First-principles data

monoclinic Cu2GdO4 (space group C2/c, No. 15), at 600 K
functional: r2SCAN
cubic forces at classical thermal displacements percent of harmonic: 24
four phonon percent of heat carrying phonons scattering: 6
tunnelling percent of conductivity: 6

manganotapiolite (Ta2MnO6), at 300 K
functional: r²SCAN+U
cubic forces at classical thermal displacements percent of harmonic: 14
four phonon percent of heat carrying phonons scattering: 13
tunnelling percent of conductivity: 10

monoclinic Sc2Ag2GeO6 (space group C2/m, No. 12), at 600 K
functional: r2SCAN
cubic forces at classical thermal displacements percent of harmonic: 23
four phonon percent of heat carrying phonons scattering: 22
tunnelling percent of conductivity: 10

monoclinic PdS2O8 (space group C2/m, No. 12), at 300 K
functional: r²SCAN+rVV10
cubic forces at classical thermal displacements percent of harmonic: 13

monoclinic ScNa4SbO6 (space group C2, No. 5), at 600 K
functional: r2SCAN
cubic forces at classical thermal displacements percent of harmonic: 23
four phonon percent of heat carrying phonons scattering: 22
tunnelling percent of conductivity: 21

monoclinic SnTeSe (space group C2/m, No. 12), at 600 K
functional: r²SCAN+rVV10
cubic forces at classical thermal displacements percent of harmonic: 29
four phonon percent of heat carrying phonons scattering: 10
tunnelling percent of conductivity: 8

orthorhombic HoSeF (space group Pnma, No. 62), at 300 K
functional: r2SCAN
cubic forces at classical thermal displacements percent of harmonic: 18
four phonon percent of heat carrying phonons scattering: 14
tunnelling percent of conductivity: 4

orthorhombic TaScLa2O7 (space group Imma, No. 74), at 300 K
functional: r2SCAN
cubic forces at classical thermal displacements percent of harmonic: 15
four phonon percent of heat carrying phonons scattering: 14
tunnelling percent of conductivity: 32

fluorite-type Sn2Pt, at 300 K
functional: r2SCAN
cubic forces at classical thermal displacements percent of harmonic: 21
four phonon percent of heat carrying phonons scattering: 8
tunnelling percent of conductivity: 4

pyrite-type FeSe2, at 600 K
functional: r2SCAN
cubic forces at classical thermal displacements percent of harmonic: 15
four phonon percent of heat carrying phonons scattering: 10
tunnelling percent of conductivity: 4

L12 Cu3Pd (space group Pm-3m, No. 221), at 300 K
functional: r2SCAN
cubic forces at classical thermal displacements percent of harmonic: 19
four phonon percent of heat carrying phonons scattering: 11
tunnelling percent of conductivity: 3

SrMgGe (space group P4/nmm), at 600 K
functional: r2SCAN
cubic forces at classical thermal displacements percent of harmonic: 24
four phonon percent of heat carrying phonons scattering: 16
tunnelling percent of conductivity: 5